We ran r2SCAN+D3(BJ) on In2NAs [P-4m2] and found that its cell volume V is 84.36 Å³ and its number of atoms in the cell is 4. When monoclinic Bi₄Ti₃O₁₂ [No. 9] is calculated with r2SCAN, the cell volume V (Z = 4) is 977.4 Å³. We ran r2SCAN on tetragonal YCo₂Si₂ [No. 139] and found that its cell volume V is 144.3 Å³ and its number of atoms in the cell is 10. We ran PBEsol on SiSn [P3m1] and found that its cell volume V is 161.3 Å³ and its number of formula units Z is 3. When rhombohedral LaMgPd₄Sb₂ [No. 166] is calculated with r2SCAN, the cell volume V (hexagonal axes, 24 atoms) is 473.8 Å³ and the volume per atom is 19.74 Å³. We ran PET-OMAD-S (machine-learned potential) on TiRu3 [Pm-3m] and found that its cell volume V (Z = 1) is 55.02 Å³ and its volume per atom is 13.76 Å³. We ran PBE+D3(BJ) on W2NbReS8 [P3m1] and found that its cell volume V is 210.5 Å³ and its number of formula units Z is 1. When Ta4Pt [Fmmm] is calculated with r2SCAN+D3(BJ), the cell volume V is 343.7 Å³ and the number of formula units Z is 4. We ran r2SCAN on Ca2MnSe3 [Pnma] and found that its cell volume V is 593.5 Å³, its number of atoms in the cell is 24 and its volume per atom is 24.73 Å³. We ran HSE06 on orthorhombic TiVCu [No. 65] and found that its cell volume V (Z = 4) is 167.6 Å³. When triclinic Ni₂O₂·H₂O [No. 2] is calculated with r2SCAN+U+rVV10, the cell volume V is 113.5 Å³ and the number of atoms in the cell is 14. When A15 Cr₃Ga is calculated with HSEsol, the cell volume V (Z = 2) is 118.6 Å³ and the volume per atom is 14.83 Å³. We ran LDA on monoclinic MgCd₂HgSSe₃ [No. 6] and found that its cell volume V is 206.4 Å³ and its number of atoms in the cell is 8. We ran r2SCAN on orthorhombic OsBeSi [No. 40] and found that its cell volume V (24 atoms) is 271.7 Å³ and its volume per atom is 11.32 Å³. When trigonal Ca₂MgO₃ [No. 164] is calculated with HSE06, the cell volume V (6 atoms) is 73.98 Å³. We ran r2SCAN+U on orthorhombic GdAgTiO₄ [No. 62] and found that its cell volume V is 422.2 Å³ and its number of atoms in the cell is 28.